Simulation summary

crystal	symmetry	case	theory	mean relative phonon linewidth at room temperature (BTE, r2SCAN, one element's mass changed) [%]	coherence fraction κC/(κP + κC) at room temperature from r2SCAN BTE calculations with one element's mass modified [%]	r2SCAN BTE 4ph share of heat-carrying phonon scattering at room temperature with mass substitution on one element [%]	mean free path Λ50 at which the normalized cumulative κ_lat reaches 0.5 (r²SCAN BTE, one element's mass modified, T = 300 K) [nm]
SrAl4O7 (strontium dialuminate)	Pnma	temperature: 300, mass of: Sr, mass: 137.3	Boltzmann equation in r2SCAN, with Sr's mass set to 137.3	2.78	30.35	8.7	2.6